Simulation summary

| formula | symmetry | functional | result |
|---|---|---|---|
| ZnGaAlSeTe3 | P1 | DFT-r2SCAN | conventional cell volume 205.0 Å³; number of atoms in the cell 7 |
| AlN | Fm-3m | DFT-PBE | unit cell volume (8 atoms) 67.17 Å³; volume per atom 8.397 Å³ |
| NbSe2 | Cmcm | rev-vdW-DF2 | unit cell volume (12 atoms) 265.2 Å³ |
| Ni2RuAl4 | R3m | DFT-r2SCAN | volume of the unit cell (hexagonal axes, Z = 3) 282.5 Å³ |
| Sc2Ir4SnGe | P4/nmm | PET-OMat-S (machine-learned potential) | conventional cell volume 259.1 Å³; number of formula units Z 2; volume per atom 16.19 Å³ |
| Zn2NI | Pnma | r2SCAN+rVV10 | conventional cell volume 312.0 Å³; number of atoms in the cell 16 |
| NiW | Pmm2 | DFT (LDA) | unit cell volume 76.73 Å³; number of formula units Z 3; volume per atom 12.79 Å³ |
| Sc4AsPSb2 | P4/mmm | DFT-HSE06 | unit-cell volume 179.9 Å³; number of formula units Z 1 |